## tribarium diarsenate (Ba3(AsO4)2) in R-3m, no. 166
the study of doping limits (r²SCAN, against HSE06's band edges) results
E_C − E_F at the n-type doping limit: 1.46 eV
VBM-referenced Fermi energy at the hole-doping limit: 1.38 eV